DFT results

Formula & Symmetry & Functional & Result \\
\hline
AuKO$_{2}$Rb$_{2}$ & No. 58 & r2SCAN+rVV10 & occupation n_4p per Rb atom 5.9; DOS-weighted average of E − E$_{VBM}$ over occupied Rb 4p states -11.09 eV; occupation n_3p per K atom 5.9; DOS-weighted average of E − E$_{VBM}$ over occupied K 3p states -13.75 eV; occupation n_5d per Au atom 9.4; DOS-weighted average of E − E$_{VBM}$ over occupied Au 5d states -3.27 eV \\
Br$_{4}$Cs$_{2}$I$_{2}$Np & No. 139 & r2SCAN+U & occupation n_5p per Cs atom 6.0; DOS-weighted average of E − E$_{VBM}$ over occupied Cs 5p states -7.09 eV; occupation n_6d per Np atom 2.3; occupation n_5f per Np atom 3.9; DOS-weighted average of E − E$_{VBM}$ over occupied Np 5f states -1.08 eV; occupation n_5p per I atom 5.4 \\
CHf$_{4}$N$_{2}$ & No. 12 & r2SCAN & occupation n_5d per Hf atom 2.7; centre of gravity of the occupied Hf 5d states with respect to the Fermi energy -3.34 eV; occupation n_2p per C atom 3.3; centre of gravity of the occupied C 2p states with respect to the Fermi energy -3.62 eV; occupation n_2p per N atom 4.1; centre of gravity of the occupied N 2p states with respect to the Fermi energy -5.47 eV \\
C$_{10}$H$_{6}$AgNO$_{2}$ & No. 15 & r2SCAN+rVV10 & occupation n_2p per N atom 3.5; DOS-weighted average of E − E$_{VBM}$ over occupied N 2p states -4.64 eV; occupation n_1s per H atom 0.7; DOS-weighted average of E − E$_{VBM}$ over occupied H 1s states -6.62 eV \\
Br$_{2}$I$_{2}$Np & No. 10 & r2SCAN+rVV10 & occupation n_6d per Np atom 2.2; occupation n_5f per Np atom 4.0; DOS-weighted average of E − E$_{VBM}$ over occupied Np 5f states -0.93 eV; occupation n_5p per I atom 5.1; DOS-weighted average of E − E$_{VBM}$ over occupied I 5p states -1.06 eV; occupation n_4p per Br atom 5.2 \\
Pd$_{4}$Pt$_{4}$Rh & No. 139 & r2SCAN & occupation n_4d per Rh atom 8.1; centre of gravity of the occupied Rh 4d states with respect to the Fermi energy -2.71 eV; occupation n_4d per Pd atom 9.2; centre of gravity of the occupied Pd 4d states with respect to the Fermi energy -2.90 eV; occupation n_5d per Pt atom 8.9; centre of gravity of the occupied Pt 5d states with respect to the Fermi energy -3.29 eV \\
PdPtV & No. 63 & r2SCAN & occupation n_3d per V atom 3.8; centre of gravity of the occupied V 3d states with respect to the Fermi energy -1.98 eV; occupation n_4d per Pd atom 9.3; centre of gravity of the occupied Pd 4d states with respect to the Fermi energy -3.01 eV; occupation n_5d per Pt atom 8.9; centre of gravity of the occupied Pt 5d states with respect to the Fermi energy -3.98 eV \\
Ni$_{5}$SnZn$_{2}$ & No. 139 & r2SCAN & occupation n_5p per Sn atom 3.1; centre of gravity of the occupied Sn 5p states with respect to the Fermi energy -4.48 eV \\
CrMoP$_{2}$ & No. 44 & r2SCAN & occupation n_4d per Mo atom 5.5; centre of gravity of the occupied Mo 4d states with respect to the Fermi energy -3.23 eV; occupation n_3d per Cr atom 5.2; centre of gravity of the occupied Cr 3d states with respect to the Fermi energy -2.42 eV; occupation n_3p per P atom 3.5; centre of gravity of the occupied P 3p states with respect to the Fermi energy -4.55 eV \\
Y2IrSe & R-3m & r2SCAN & occupation n_4d per Y atom 1.9; centre of gravity of the occupied Y 4d states with respect to the Fermi energy -3.03 eV; occupation n_5d per Ir atom 8.3; centre of gravity of the occupied Ir 5d states with respect to the Fermi energy -2.42 eV; occupation n_4p per Se atom 4.7; centre of gravity of the occupied Se 4p states with respect to the Fermi energy -3.93 eV \\
Sr4ZnGa2 & I4/mmm & r2SCAN & occupation n_3d per Zn atom 10; centre of gravity of the occupied Zn 3d states with respect to the Fermi energy -7.14 eV; occupation n_4s per Ga atom 1.7; centre of gravity of the occupied Ga 4s states with respect to the Fermi energy -5.55 eV; occupation n_4p per Ga atom 3.1; centre of gravity of the occupied Ga 4p states with respect to the Fermi energy -0.89 eV \\
O$_{7}$Sb$_{2}$Te$_{2}$ & No. 12 & r2SCAN+rVV10 & occupation n_5s per Sb atom 1.6; DOS-weighted average of E − E$_{VBM}$ over occupied Sb 5s states -6.32 eV; occupation n_5p per Sb atom 1.5; DOS-weighted average of E − E$_{VBM}$ over occupied Sb 5p states -3.85 eV; occupation n_5s per Te atom 1.4; DOS-weighted average of E − E$_{VBM}$ over occupied Te 5s states -8.66 eV \\
C26H26N2O3S & P1 & r2SCAN+rVV10 & occupation n_2p per N atom 2.8; DOS-weighted average of E − E$_{VBM}$ over occupied N 2p states -5.86 eV; occupation n_3p per S atom 1.3; DOS-weighted average of E − E$_{VBM}$ over occupied S 3p states -6.82 eV \\
SrBiO(BO3) & P21/c & r2SCAN & occupation n_6s per Bi atom 1.8; DOS-weighted average of E − E$_{VBM}$ over occupied Bi 6s states -8.06 eV; occupation n_6p per Bi atom 1.4; DOS-weighted average of E − E$_{VBM}$ over occupied Bi 6p states -3.48 eV; occupation n_2p per B atom 1.0; DOS-weighted average of E − E$_{VBM}$ over occupied B 2p states -4.47 eV \\
AgBa$_{2}$La & No. 99 & r2SCAN & occupation n_5p per Ba atom 6.0; centre of gravity of the occupied Ba 5p states with respect to the Fermi energy -14.47 eV; occupation n_5d per La atom 2.6; centre of gravity of the occupied La 5d states with respect to the Fermi energy -1.01 eV; occupation n_4f per La atom 0.1; centre of gravity of the occupied La 4f states with respect to the Fermi energy -1.04 eV \\
Y4AlTe & Pnma & r2SCAN & occupation n_4d per Y atom 2.1; centre of gravity of the occupied Y 4d states with respect to the Fermi energy -1.37 eV; occupation n_3p per Al atom 2.6; centre of gravity of the occupied Al 3p states with respect to the Fermi energy -1.53 eV; occupation n_5s per Te atom 1.6; centre of gravity of the occupied Te 5s states with respect to the Fermi energy -12.41 eV \\
Au$_{2}$In$_{2}$Mg$_{5}$Rh & No. 127 & r2SCAN & occupation n_4d per Rh atom 9.0; centre of gravity of the occupied Rh 4d states with respect to the Fermi energy -2.07 eV; occupation n_5d per Au atom 9.8; centre of gravity of the occupied Au 5d states with respect to the Fermi energy -5.22 eV; occupation n_5s per In atom 1.5; centre of gravity of the occupied In 5s states with respect to the Fermi energy -5.17 eV \\
C$_{34}$H$_{44}$ & No. 2 & r2SCAN+rVV10 & occupation n_2p per C atom 3.2; DOS-weighted average of E − E$_{VBM}$ over occupied C 2p states -5.72 eV; occupation n_1s per H atom 0.7; DOS-weighted average of E − E$_{VBM}$ over occupied H 1s states -5.68 eV \\
FeMoO4F & P4/nmm & r2SCAN+U & occupation n_3d per Fe atom 5.5; DOS-weighted average of E − E$_{VBM}$ over occupied Fe 3d states -5.93 eV; occupation n_4d per Mo atom 3.3; DOS-weighted average of E − E$_{VBM}$ over occupied Mo 4d states -4.02 eV; occupation n_2p per O atom 4.8; DOS-weighted average of E − E$_{VBM}$ over occupied O 2p states -2.46 eV \\
Ga$_{2}$LaRh$_{2}$ & No. 139 & r2SCAN & occupation n_4s per Ga atom 1.1; centre of gravity of the occupied Ga 4s states with respect to the Fermi energy -6.94 eV; occupation n_4p per Ga atom 2.1; centre of gravity of the occupied Ga 4p states with respect to the Fermi energy -2.80 eV \\
Ga$_{3}$La$_{2}$Ni$_{2}$ & No. 12 & r2SCAN & occupation n_5d per La atom 2.3; centre of gravity of the occupied La 5d states with respect to the Fermi energy -2.05 eV; occupation n_4f per La atom 0.2; centre of gravity of the occupied La 4f states with respect to the Fermi energy -1.47 eV; occupation n_3d per Ni atom 8.8; centre of gravity of the occupied Ni 3d states with respect to the Fermi energy -1.92 eV \\
Ba$_{2}$CuF$_{6}$ & No. 64 & r2SCAN & occupation n_5p per Ba atom 5.9; DOS-weighted average of E − E$_{VBM}$ over occupied Ba 5p states -10.63 eV; occupation n_3d per Cu atom 9.1; DOS-weighted average of E − E$_{VBM}$ over occupied Cu 3d states -1.98 eV; occupation n_2p per F atom 5.8; DOS-weighted average of E − E$_{VBM}$ over occupied F 2p states -3.53 eV \\
B$_{2}$Co$_{3}$Ho & No. 191 & r2SCAN & occupation n_5d per Ho atom 2.3; centre of gravity of the occupied Ho 5d states with respect to the Fermi energy -2.91 eV; occupation n_3d per Co atom 7.8; centre of gravity of the occupied Co 3d states with respect to the Fermi energy -2.16 eV; occupation n_2p per B atom 2.6; centre of gravity of the occupied B 2p states with respect to the Fermi energy -3.95 eV \\
Al$_{2}$Cu$_{3}$O$_{18}$Se$_{6}$ & No. 14 & r2SCAN+U & occupation n_2p per O atom 5.0; DOS-weighted average of E − E$_{VBM}$ over occupied O 2p states -3.19 eV \\